Mg₃Fe₃O₈ (space group R-3m); r2SCAN+U (remark: the magnetic order is undecided); total spin moment: 6.00 μB per formula unit
CoPtCu₂ (space group I-4m2); DFT-PBEsol (remark: another spin order may be lower); total magnetic moment per formula unit: 2.06 μB
MnV₄Co₂Pd (space group I4/mmm); DFT-PBEsol (remark: another spin order may be lower); net magnetic moment: 4.70 μB per formula unit
LaTa₂NbN₆ (space group I-4m2); DFT-r2SCAN; net moment per formula unit: 0.00 μB
Ba₅Sn₃ (space group P6₃/mcm); r2SCAN+rVV10 (remark: the magnetic order is undecided); net moment: 0.6 μB/formula unit
EuHCl (space group P4/nmm); DFT-PBEsol; magnetic moment per formula unit: 7.00 μB
LiSnBO3 (space group P-1); DFT-r2SCAN; magnetic moment: 0.00 μB/formula unit
SiC₄ (space group Pn-3m); DFT-r2SCAN; net moment: 0.00 μB/formula unit
OsBe₅ (space group F-43m); DFT-r2SCAN; net moment: 0.00 μB/formula unit
MgCl₂·H₂O (space group Pmn2₁); rev-vdW-DF2; magnetic moment: 0.00 μB/formula unit
Ge2B2O7 (space group C2/m); DFT-HSE06; total spin moment: 0.00 μB/formula unit
Li₄Co₃CrO₈ (space group R-3m); r2SCAN+U; magnetic moment: 0.00 μB/formula unit